compound  symmetry  functional  remark  result
orthorhombic Ga2PdLaSi  Imm2  optB88-vdW  -  volume of the unit cell 195.8 Å³; number of atoms in the cell 10
CsCl-type InPd  -  DFT (PBE)  -  unit cell volume 35.96 Å³; number of atoms in the cell 2; volume per atom 17.98 Å³
orthorhombic CoTiTa  Ima2  r2SCAN+SOC  -  cell volume (12 atoms) 178.0 Å³; volume per atom 14.84 Å³
tetragonal zircon BiVO4  I41/amd  DFT-LDA  -  cell volume V 334.5 Å³; number of formula units Z 4
monoclinic Zn4Cd3SSe6  Cm  DFT (PBEsol)  -  cell volume (Z = 2) 678.4 Å³
triclinic Fe3CoBaO7  P1  r2SCAN+U  -  cell volume V 158.3 Å³; number of formula units Z 1; volume per atom 13.19 Å³
β-SiC  -  rVV10  -  conventional cell volume 85.27 Å³; number of formula units Z 4
tetragonal MnTiTe8  P422  MACE-MPA-0 (machine-learned potential)  doubtful: it relaxed to a cell whose proportions differ from the given one's by over 8%  cell volume V (Z = 1) 296.5 Å³; volume per atom 29.65 Å³
monoclinic ZnRhLa2  P2_1/m  r2SCAN meta-GGA  -  volume of the unit cell 206.8 Å³; number of formula units Z 2
orthorhombic Ni2Ti2Si  Immm  PET-OMat-S (machine-learned potential)  -  unit cell volume 135.9 Å³; number of atoms in the cell 10
rhombohedral Al4Co5Mn  R-3m  r2SCAN meta-GGA  -  cell volume V (hexagonal axes, Z = 3) 341.1 Å³; volume per atom 11.37 Å³
orthorhombic BiInNi2  Pmn2_1  DFT (PBEsol)  -  conventional cell volume (8 atoms) 135.5 Å³
SbGa3N2P2  P3m1  MACE-MPA-0 (machine-learned potential)  -  conventional cell volume 133.2 Å³; number of atoms in the cell 8
tetragonal IrPtGeSi  P4mm  DFT (PBEsol)  -  cell volume 58.58 Å³; number of formula units Z 1; volume per atom 14.65 Å³
monoclinic ordered GaSi0.25Ge0.75P  Cm  r2SCAN meta-GGA  -  unit cell volume 501.7 Å³; number of atoms in the cell 24
orthorhombic TiHfGe  Fmmm  r2SCAN meta-GGA  -  volume of the unit cell 422.1 Å³; number of atoms in the cell 24
hexagonal FeSr3N3  P6_3/m  PET-OMat-S (machine-learned potential)  -  cell volume (Z = 2) 276.3 Å³
Au5Sn4  I4/m  r2SCAN meta-GGA  -  volume of the unit cell (Z = 2) 433.5 Å³
CuPt-type AgPt  -  CHGNet 0.3.0 (machine-learned potential)  -  unit cell volume (hexagonal axes) 99.28 Å³; number of formula units Z 3
tetragonal GeGa2Te4  I-4m2  DFT (PBE)  -  unit cell volume 401.8 Å³; number of atoms in the cell 14; volume per atom 28.70 Å³
rhombohedral AlGaO3  R3c  SevenNet-0+D3(BJ) (machine-learned potential)  -  unit cell volume (hexagonal axes, Z = 6) 275.6 Å³; volume per atom 9.185 Å³
tetragonal NbTiSr2O6  I4/m  MACE-MPA-0 (machine-learned potential)  -  unit-cell volume (Z = 2) 258.2 Å³; volume per atom 12.91 Å³
tetragonal ZnBeSi2As4  I-4  GAM  -  cell volume V 337.6 Å³; number of atoms in the cell 16; volume per atom 21.10 Å³
triclinic C4H9NO2S  P-1  r2SCAN+rVV10  -  volume of the unit cell 286.6 Å³; number of atoms in the cell 34; volume per atom 8.430 Å³
Ta5Cu  C2/m  r2SCAN+rVV10  -  unit cell volume 203.3 Å³; number of atoms in the cell 12; volume per atom 16.94 Å³
YAuF6  C2  r2SCAN meta-GGA  -  unit cell volume 438.1 Å³; number of atoms in the cell 32; volume per atom 13.69 Å³
tetragonal GaCo4Sc5  P4/mmm  PET-OMat-S (machine-learned potential)  -  volume of the conventional unit cell 160.2 Å³; number of formula units Z 1; volume per atom 16.02 Å³
In2SeS  R3m  r2SCAN+rVV10  -  unit cell volume (hexagonal axes) 334.4 Å³; number of formula units Z 3; volume per atom 27.87 Å³
ZrHfCrC  P-6m2  DFT (PBEsol)  -  volume of the unit cell (Z = 2) 120.2 Å³; volume per atom 15.02 Å³
tetragonal NiSc2B6  P4/mbm  DFT (PBE)  -  volume of the conventional unit cell 171.4 Å³; number of atoms in the cell 18
tetragonal Au2PtMg3  P4/mmm  DFT (PBEsol)  -  unit-cell volume 99.73 Å³; number of formula units Z 1; volume per atom 16.62 Å³
hexagonal Nb3TaC2N2  P-6m2  DFT (PBEsol)  -  unit-cell volume 85.52 Å³; number of formula units Z 1; volume per atom 10.69 Å³